We ran HSE on monoclinic Al4As2InSb3 (No. 8) and found that its lowest optical phonon at the zone centre (negative if imaginary) is 46.68 cm⁻¹.
We ran DFT-LDA on hexagonal ordered Ba0.5Ca0.5As (No. 187) (+1% uniaxial deformation along [1-100]) and found that its lowest optical phonon at the zone centre (negative if imaginary) is 94.62 cm⁻¹.
When CsPN2 (Fd-3m) is calculated with GGA-PBEsol, the lowest optical phonon at the zone centre (negative if imaginary) is 141.4 cm⁻¹, the mean electronic relative permittivity is 5.404, the long-wavelength refractive index (mean over directions) is 2.325 and the birefringence (extraordinary less ordinary index) is 0.000.
When tetragonal FePdPtTa (No. 119) (-2% biaxial strain parallel to (001)) is calculated with r²SCAN, the lowest optical phonon at the zone centre (negative if imaginary) is 121.8 cm⁻¹.
We ran MACE-MPA-0 (machine-learned potential) on tetragonal Al3CoCr2 (No. 123) (remark: not the ground state) and found that its lowest optical phonon at the zone centre (negative if imaginary) is 143.9 cm⁻¹.
We ran GGA-PBEsol on tetragonal CuHfRh2 (No. 123) and found that its lowest optical phonon at the zone centre (negative if imaginary) is 126.7 cm⁻¹, its resistivity from phonons at 300 K (in the basal plane) is 19.75 μΩ cm, its resistivity from phonons at 300 K (along c) is 30.62 μΩ cm, its electron-phonon coupling constant λ is 0.326 and its electrons' mean free path at 300 K is 6.588 nm.
We ran GGA-PBEsol on tetragonal ordered In2.5Ga0.5S4 (No. 82) (2 GPa) and found that its lowest optical phonon at the zone centre (negative if imaginary) is -28.07 cm⁻¹.
We ran GGA-PBEsol on orthorhombic Ag2HgO4Si (No. 31) and found that its lowest optical phonon at the zone centre (negative if imaginary) is -35.09 cm⁻¹.
When KCsO (P4/nmm) is calculated with DFT-LDA, the lowest optical phonon at the zone centre (negative if imaginary) is -48.61 cm⁻¹.
When triclinic Ag2AsO6P (No. 2) is calculated with GGA-PBEsol, the lowest optical phonon at the zone centre (negative if imaginary) is 34.13 cm⁻¹.
When tetragonal AsSiTe2Zr2 (No. 115) (+2.25% biaxial strain parallel to (001)) is calculated with DFT-LDA, the lowest optical phonon at the zone centre (negative if imaginary) is 73.74 cm⁻¹.
When gamma-germanium nitride (-2% uniaxial deformation along [001]) is calculated with HSE, the lowest optical phonon at the zone centre (negative if imaginary) is 148.5 cm⁻¹.
We ran GGA-PBEsol on cubic NbNi3 (No. 223) and found that its lowest optical phonon at the zone centre (negative if imaginary) is 78.04 cm⁻¹.
We ran GGA-PBEsol on cubic CuPd7 (No. 225) and found that its lowest optical phonon at the zone centre (negative if imaginary) is 98.35 cm⁻¹, its electron-phonon coupling constant λ is 0.282 and its electrons' mean free path at 300 K is 8.635 nm.
We ran HSEsol on tetragonal In2Pt2Sr (No. 139) and found that its lowest optical phonon at the zone centre (negative if imaginary) is 81.55 cm⁻¹.
We ran DFT-LDA on orthorhombic gallium arsenate (No. 65) and found that its lowest optical phonon at the zone centre (negative if imaginary) is 83.33 cm⁻¹.